Computed values

cubic Ni₃Pu [Pm-3m] by SevenNet-l3i5 (machine-learned potential) => cell volume V (Z = 1) 58.16 Å³
cubic CdIn₂S₄ [Fd-3m] by revTPSS => unit cell volume (Z = 8) 1313 Å³
trigonal NiCo₂Ti₃Si₃ [P3m1] by BEEF-vdW => conventional cell volume (Z = 1) 131.6 Å³
B2 AlTi by DFT (r2SCAN) => unit-cell volume (Z = 1) 31.91 Å³, volume per atom 15.95 Å³
monoclinic NiF₄ [C2/m] by r2SCAN+U+rVV10 => conventional cell volume 123.6 Å³, number of atoms in the cell 10, volume per atom 12.36 Å³
tetragonal PbMgO₂ [P4mm] by rVV10 => unit-cell volume 217.6 Å³, number of formula units Z 3
AuCu2Sn [P-6m2] by PET-OMat-S (machine-learned potential) => unit cell volume (Z = 1) 72.49 Å³
Cu2NiSn [P4/mmm] by CHGNet 0.3.0 (machine-learned potential) => volume of the conventional unit cell (4 atoms) 55.40 Å³
BaIn2O4 [P21/c] by r2SCANh => unit cell volume (Z = 8) 821.5 Å³
rhombohedral In₄Rh₈Ca₃Ba [R-3m] by SevenNet-l3i5 (machine-learned potential) => unit-cell volume (hexagonal axes, 48 atoms) 1093 Å³
NaCl-type RhH by DFT (r2SCAN) => volume of the conventional unit cell 64.96 Å³, number of formula units Z 4, volume per atom 8.120 Å³
orthorhombic antiperovskite Ba₃SiO by hybrid DFT (HSE06) => unit cell volume 615.8 Å³, number of formula units Z 4, volume per atom 30.79 Å³